Computed values

crystal	symmetry	theory	result
orthorhombic BiO₈SbY₂	Cmmm, #65	PBEsol	unit cell volume (Z = 2) 331.0 Å³
GaSbP2	Ima2	PET-OMat-S (machine-learned potential)	unit cell volume 735.4 Å³; number of formula units Z 8
tetragonal HfPb₉	P4/mmm, #123	r²SCAN+rVV10	unit cell volume 290.5 Å³; number of atoms in the cell 10
orthorhombic GaGeNb	Cmcm, #63	r²SCAN+rVV10	unit cell volume 193.7 Å³; number of atoms in the cell 12
tetragonal BCa₃N₃	P4/mmm, #123	PET-OMat-S (machine-learned potential)	unit cell volume 103.8 Å³; number of formula units Z 1
monoclinic Al₆CuRu₂	C2/c, #15	PET-OMat-S (machine-learned potential)	unit cell volume (Z = 4) 602.5 Å³
rhombohedral InNbO₃	R-3, #148	r2SCAN	unit cell volume (hexagonal axes, Z = 6) 530.7 Å³
triclinic Ag₃AuHg₂O₈	P-1, #2	r2SCAN	unit cell volume (14 atoms) 181.9 Å³; volume per atom 13.00 Å³